r²SCAN gives Sr2Rh2ZnIn [Ibam] a states at the Fermi level of 0.39 per eV per atom.

r²SCAN predicts that IrPd4Pt15 [P4/mmm] has a states at the Fermi level of 1.64 per eV per atom.

r²SCAN gives Ce2ZrTiN5 [Cmc2_1] a states at the Fermi level of 0.50 per eV per atom.

r²SCAN predicts that LaNi4Sb2 [P4_2/mnm] has a states at the Fermi level of 0.80 per eV per atom.

r²SCAN predicts that Ti4WCo3 [P4/mmm] has a states at the Fermi level of 0.62 per eV per atom.

r²SCAN gives Na2SrAg2As2 [R-3m] a states at the Fermi level of 0.005 per eV per atom.

r²SCAN gives YGe [Cmcm] a states at the Fermi level of 0.46 per eV per atom.

r²SCAN gives Ti8IrPd3 [P4/mmm] a states at the Fermi level of 0.57 per eV per atom.